crystal & symmetry & functional & result \\
\hline
Y6C3BrCl5 & Cm & r2SCAN+D3(BJ) & unit cell volume 661.3 Å³; number of atoms in the cell 30; volume per atom 22.04 Å³ \\
cubic CdO2 & Pa-3 & MACE-MPA-0 (machine-learned potential) & unit cell volume (Z = 4) 155.6 Å³; volume per atom 12.97 Å³ \\
ZnAgLaSr & Pm & BEEF-vdW & unit cell volume 122.4 Å³; number of atoms in the cell 4 \\
MoNi2Cu & Pmmm & r²SCAN & unit cell volume (Z = 3) 143.8 Å³ \\
Al3AgLa2CaGe2 & Amm2 & PET-OMat-S (machine-learned potential) & unit cell volume (18 atoms) 410.6 Å³; volume per atom 22.81 Å³ \\
CuPt-ordered GaInP2 & - & RPBE & unit cell volume (hexagonal axes) 292.8 Å³; number of formula units Z 3 \\
ScB7N8 & Imm2 & rev-vdW-DF2 & unit cell volume (32 atoms) 308.4 Å³; volume per atom 9.638 Å³ \\
CuMg2GaSe4 & I-42m & r2SCAN+rVV10 & unit cell volume 379.8 Å³; number of atoms in the cell 16 \\
In2Sr2BaSb4 & C2/m & r2SCAN+rVV10 & unit cell volume (18 atoms) 615.8 Å³ \\
Ni4Sc3Y & R-3m & r²SCAN & unit cell volume (hexagonal axes) 397.4 Å³; number of atoms in the cell 24; volume per atom 16.56 Å³ \\
Ti3ScN5 & C2/m & r²SCAN & unit cell volume (Z = 4) 367.9 Å³ \\
AlInN2 & P3m1 & GGA-PBE & unit cell volume 159.2 Å³; number of formula units Z 3 \\